Computed values

| compound | symmetry | case | functional | calculated band gap [eV] |
|---|---|---|---|---|
| orthorhombic Fe$_5$RuPd$_4$ | Cmmm | -2% (100) biaxial strain | PBEsol+DMFT | 0.00 |